First-principles data

Task: estimate the r2SCAN+SOC result for TaWTi2C4 [R3m].
Answer: density of states within about 0.2 eV of the Fermi energy 0.329 states/eV per atom

Task: estimate the r²SCAN result for Pd2Pt2Cu3 [C2/m].
Answer: avg. Bader vol. (Pd) 14.4 Å3, avg. Bader vol. (Pt) 17.2 Å3 and avg. Bader vol. (Cu) 10.7 Å3

Q: What does r²SCAN give for NdPdCd2 [Cmcm]?
A: The formation energy per atom is -0.60 eV per atom.

Task: estimate the r²SCAN result for Na3PaSn2S6 [C2/m] (remark: without LO-TO splitting).
Answer: highest optical phonon frequency at Γ 320 cm^-1

Q: What does r²SCAN give for Ag8Zn3Ga2 [C2/m]?
A: The NN Ag–Zn separation is 2.52 Å, the NN Ag–Ga separation is 2.59 Å and the NN Zn–Zn separation is 2.60 Å.

Q: What does r²SCAN give for FeNiRh4Ga2 [P4/mmm]?
A: The net magnetization is 0.79 μB per atom.

Task: estimate the r2SCAN+rVV10 result for MnSeS [C2/m].
Answer: net magnetization 1.00 μB per atom

Q: What does GGA-PBEsol give for TiMn2B4 [Immm]?
A: The formation energy per atom is -0.73 eV per atom.

In experiments on KNaFeSi4O10 (P-1), the density is 2.78 g/cm³ (fenaksite, calculated from X-ray cell, natural sample).
Task: estimate the r2SCAN+U result for KNaFeSi4O10 [P-1].
Answer: energy above hull (E_hull) 0.0 meV atom⁻¹ and mass per unit volume 2.77 g/cm^3

Task: estimate the DFT-LDA result for CoVO4(100) [C2/m] (5.5 Å thin film) (remark: doubtful: it includes the strain energy of another functional's geometry).
Answer: surface energy per unit area 1.05 J/m2

Task: estimate the r²SCAN result for Sr2NbO4(001) [I4/mmm] (remark: on (001), next to O and Sr).
Answer: dissociative adsorption barrier of gas-phase H2 (r2SCAN) 0.057 eV, H2 dissociation TS energy (r2SCAN) 0.06 eV and r2SCAN final-state (FS) energy of H2 split into neighbouring adsorbates -0.05 eV

Q: What does r²SCAN give for Zr5Si3B [P63/mcm]?
A: The V/N is 17.5 Å³/atom.

Task: estimate the r²SCAN result for SrPd3AuIn [P-6m2].
Answer: interband imaginary permittivity ε″ at 3 eV 8.4 and interband imaginary permittivity ε″ at 5 eV 4.9

Task: estimate the r²SCAN result for InGaO2 [R-3m].
Answer: incompressibility 156 GPa

Q: What does r²SCAN give for K3LaBi2O6 [P-3m1]?
A: The formation energy per atom is -1.97 eV per atom.

Q: What does r2SCAN shifted to the HSE06 gap give for CuPSe3 [P42/mnm]?
A: The calculated excess of the optical onset over the energy gap is 0.11 eV, the direct absorption onset at α = 10 μm⁻¹ is 1.84 eV, the coefficient of direct absorption for 589 nm light is 15 per μm and the η_max of an ideal 0.5 μm thick solar cell (direct transitions only) is 28.2 %.

Task: estimate the HSE06+BSE result for CH4N2O [Pnma] (at a pressure of 4 GPa).
Answer: binding energy of the lowest Q = 0 exciton 1.763 eV, excitation energy of the lowest-lying bright excitonic state 5.764 eV and n_BSE(589 nm) 1.768

Q: What does r²SCAN give for Zr4SnSb7 [Pm]?
A: The C46 is -2.4 GPa.

Task: estimate the PET-OMat-S (machine-learned potential) result for MgCd2Sn2Se5 [R3m].
Answer: Voigt–Reuss–Hill shear modulus 24.68 GPa, Young's modulus E in the Hill approximation 64.22 GPa, elastic stiffness c11 83.70 GPa, elastic stiffness c12 34.13 GPa, elastic stiffness c13 40.78 GPa and elastic stiffness c33 85.74 GPa

Q: What does r²SCAN give for YMoSi [Pnma] (remark: metallic, and in good metals electrons carry most of the heat)?
A: The bulk modulus divided by modulus of rigidity is 1.64, the longitudinal acoustic velocity is 6.01 km s⁻¹, the transverse elastic wave velocity v_t is 3.49 km s⁻¹, the Debye sound velocity v_D is 3.87 km s⁻¹, the characteristic Debye temperature Θ is 431 K and the minimum lattice thermal conductivity κ_min is 1.0 W/mK.

Task: estimate the HSE result for Nd2HoIn3Te6 [C2/m] (remark: 4f levels left out).
Answer: calculated VBM–CBM gap 0.14 eV

Q: What does r2SCAN+U give for Ba3Fe2TeO9 [P63mc]?
A: The C11 is 211 GPa, the C12 is 90.6 GPa, the C13 is 61.6 GPa, the C33 is 250 GPa and the C44 is 44.4 GPa.

Q: What does r2SCAN+rVV10 give for C7H4N4O3Zn [P21/c]?
A: The 2p-projected electron count per N site in the occupied bands is 3.7, the band center ε_2p − E_VBM of occupied N states is -4.84 eV, the 1s-projected electron count per H site in the occupied bands is 0.7 and the band center ε_1s − E_VBM of occupied H states is -6.17 eV.

Task: estimate the r²SCAN result for Sc5Ni2Ru [I4/mcm].
Answer: NN Ni–Ni separation 2.25 Å, NN Sc–Ni separation 2.59 Å and NN Sc–Ru separation 2.79 Å